DFT results

| formula | symmetry | method | result |
|---|---|---|---|
| CdFe₂S₄ | P4̄2₁m | r2SCAN meta-GGA | cell volume 314.9 Å³; number of atoms in the cell 14 |
| NaNi₃GaO₅ | R3m | r2SCAN meta-GGA | cell volume (hexagonal axes, 30 atoms) 291.3 Å³; volume per atom 9.710 Å³ |
| AuIn2 | P4/mmm | r2SCAN-L | cell volume 72.24 Å³; number of formula units Z 1 |
| GaGe₃C₃N | Pm | r2SCAN meta-GGA | cell volume 94.72 Å³; number of atoms in the cell 8 |
| In₅GaSb₆ | P4̄m2 | r2SCAN meta-GGA | cell volume (Z = 1) 410.7 Å³; volume per atom 34.22 Å³ |
| Cu₂CdGeS₂Te₂ | Fmm2 | HSE06 hybrid DFT | cell volume 776.4 Å³; number of formula units Z 4 |
| ZnMn₄S₅ | I4̄m2 | r2SCAN meta-GGA | cell volume (Z = 2) 418.6 Å³ |
| Bi₁₂NiO₂₀ | I23 | r2SCAN meta-GGA | cell volume (66 atoms) 1054 Å³; volume per atom 15.97 Å³ |